[SevenNet-l3i5 (machine-learned potential)] SnZn2O3 (Cm): volume of the unit cell (Z = 4) = 349.6 Å³
[HSE] Hg2NBr (P63/mmc): volume of the unit cell = 435.5 Å³, number of atoms in the cell = 16
[r²SCAN] tetragonal HgSnSe2 (P4/mmm): volume of the unit cell = 100.9 Å³, number of formula units Z = 1, volume per atom = 25.22 Å³
[SevenNet-l3i5 (machine-learned potential)] tetragonal W2Ru2CN (I-4m2): volume of the unit cell = 148.4 Å³, number of formula units Z = 2, volume per atom = 12.37 Å³
[r²SCAN+rVV10] Pb4Sb2S5Te2 (R-3m): volume of the unit cell (hexagonal axes) = 1081 Å³, number of atoms in the cell = 39, volume per atom = 27.72 Å³
[GFN1-xTB (tight binding)] monoclinic ordered In4BiAs0.5P1.5 (Pm): volume of the unit cell = 353.5 Å³, number of atoms in the cell = 14
[MACE-MPA-0 (machine-learned potential)] MgCo2Sn (P4/mmm): volume of the unit cell = 56.78 Å³, number of formula units Z = 1
[r²SCAN] cubic Pd6ThCa (Fm-3m): volume of the unit cell (32 atoms) = 564.5 Å³, volume per atom = 17.64 Å³
[r²SCAN] hexagonal NbTa2N3 (P-62c): volume of the unit cell = 136.8 Å³, number of atoms in the cell = 12
[r²SCAN+rVV10] rhombohedral K2P (R-3m): volume of the unit cell (hexagonal axes) = 546.7 Å³, number of atoms in the cell = 18
[r²SCAN] cubic Mg3Li5N4 (P-43m): volume of the unit cell = 121.1 Å³, number of atoms in the cell = 12, volume per atom = 10.09 Å³
[MACE-MPA-0 (machine-learned potential)] Ta3Pd (Pm-3n): volume of the unit cell (8 atoms) = 136.3 Å³
[MACE-MPA-0 (machine-learned potential)] tetragonal NiAlLa2O6 (P4/mmm): volume of the unit cell (10 atoms) = 113.8 Å³
[r²SCAN] orthorhombic BiLa2O2 (Cmce): volume of the unit cell = 954.8 Å³, number of atoms in the cell = 40
[LDA] hcp Cu (P63/mmc): volume of the unit cell = 22.23 Å³, number of atoms in the cell = 2, volume per atom = 11.11 Å³
[GGA-PBEsol] tetragonal Al4Au3Ru (P4/mmm): volume of the unit cell = 120.5 Å³, number of atoms in the cell = 8, volume per atom = 15.06 Å³
[LDA] cubic fluorite SnO2: volume of the unit cell = 128.3 Å³, number of atoms in the cell = 12
[r²SCAN] orthorhombic InBa3N (Amm2): volume of the unit cell (10 atoms) = 358.8 Å³
[r²SCAN] orthorhombic RuFe2Sc6 (Immm): volume of the unit cell = 699.1 Å³, number of formula units Z = 4, volume per atom = 19.42 Å³
[r²SCAN+rVV10] triclinic TaSCl3 (P-1): volume of the unit cell (10 atoms) = 253.0 Å³
[LDA] trigonal Au2KRbSe2 (P-3m1): volume of the unit cell = 159.4 Å³, number of formula units Z = 1
[optB88-vdW] wurtzite SnC (P63mc): volume of the unit cell (Z = 2) = 67.87 Å³
[GGA-PBEsol] trigonal Zn2MgO3 (P3m1): volume of the unit cell (Z = 1) = 71.12 Å³
[GGA-PBEsol] orthorhombic Al3Pt (Pmmn): volume of the unit cell (8 atoms) = 124.3 Å³, volume per atom = 15.54 Å³